* Zr3Ti3Au2 [Pmm2]: r²SCAN convex hull distance ΔE_hull 46 meV/atom, E_coh per atom 5.08 eV per atom, density of states at the Fermi level 0.89 per eV per atom, bare Sommerfeld coefficient 16.80 mJ/(mol K²), mass density 8.95 g/cm^3, energy of formation including the spin-orbit interaction -0.368 eV per atom
* orthorhombic Cu3BaO4 [Cmmm], -1.5% strain applied along the [100] axis: PBEsol+DMFT Sommerfeld coefficient γ 22.152 mJ/(mol K²)
* YP3O9 [C2221]: r²SCAN heat capacity at 50 K and constant volume 32 J/(mol K), heat capacity at 100 K and constant volume 83 J/(mol K), heat capacity at 200 K and constant volume 157 J/(mol K), heat capacity at 298 K and constant volume 203 J/(mol K), heat capacity at 600 K and constant volume 273 J/(mol K), heat capacity at 1000 K and constant volume 303 J/(mol K)
* Au5Sn co-doped with Zn (2 of 20 Au sites) and Sb (1 of 4 Sn sites): r²SCAN (remark: it fails the test of stability) reaction volume change ΔV/V0 (elements → compound) 0.0985 %, enthalpy of formation from the elements -0.0472 eV/atom, energy relative to competing phases 0.055 eV/atom
* hexagonal InAu2Sb [P-6m2]: r²SCAN convex hull distance ΔE_hull 0.0 meV/atom, E_coh per atom 3.11 eV per atom, density of states at the Fermi level 0.32 per eV per atom, bare Sommerfeld coefficient 3.04 mJ/(mol K²), mass density 11.43 g/cm^3, energy of formation including the spin-orbit interaction -0.177 eV per atom
* monoclinic Al4Se3S2 [C2/m], element: Al: a learned potential, harmonic, on a structure that the potential relaxed and DFT didn't upper edge divided by lower edge of the lowest-frequency gap in the phonon spectrum computed with a machine-learning force field (1 without a gap) 1, vibrational zero-point energy calculated with a machine learning force field 37.7 meV/atom, S_vib (298 K, MLIP) 261.0 J/(mol K), MLIP-predicted mean aluminum phonon frequency 233 cm^-1, √⟨u²⟩ per Cartesian direction for Al at T = 298 K (machine-learned force field) 0.099 Å
* orthorhombic PtHf3N [Cmcm]: r²SCAN convex hull distance ΔE_hull 0.0 meV/atom, E_coh per atom 7.28 eV per atom, density of states at the Fermi level 0.43 per eV per atom, bare Sommerfeld coefficient 5.00 mJ/(mol K²), mass density 15 g/cm^3, energy of formation including the spin-orbit interaction -1.370 eV per atom
* C15b Ni5Zr: r²SCAN convex hull distance ΔE_hull 0.0 meV/atom, E_coh per atom 5.13 eV per atom, density of states at the Fermi level 0.68 per eV per atom, bare Sommerfeld coefficient 9.66 mJ/(mol K²), mass density 8.70 g/cm^3 [experimental value: Sommerfeld coefficient = 34.5 mJ/(mol K²) (AuBe5 type)]